Simulation summary

PET-OMat-S+D3(BJ) (machine-learned potential) run on In4GaP4As (Cm) finished: volume of the unit cell = 498.5 Å³, number of atoms in the cell = 20